Simulation summary

PBEsol gives V$_4$TiZr (F$\bar{4}$3m) a volume of the unit cell of 363.6 Å³, a number of formula units Z of 4 and a volume per atom of 15.15 Å³.
LDA predicts that CuAu-ordered GaInSb$_2$ has a volume of the unit cell of 121.3 Å³ and a number of formula units Z of 1.
PBEsol gives B1 lithium chloride a volume of the unit cell (8 atoms) of 131.0 Å³.
HSE06 predicts that Cd$_2$SeTe (P$\bar{4}$m2) has a volume of the unit cell of 128.3 Å³ and a number of atoms in the cell of 4.
r2SCAN+D3(BJ) gives 3R-WS2 (R3m) a volume of the unit cell (hexagonal axes) of 161.6 Å³ and a number of formula units Z of 3.
r²SCAN predicts that AgSc$_3$S (Pnma) has a volume of the unit cell of 410.8 Å³ and a number of formula units Z of 4.
r2SCAN+rVV10 gives PtLi$_2$P$_2$ (P2$_1$/c) a volume of the unit cell of 150.2 Å³, a number of atoms in the cell of 10 and a volume per atom of 15.02 Å³.
HSEsol gives SnAg3Au3In5 (P3m1) a volume of the unit cell (12 atoms) of 263.5 Å³.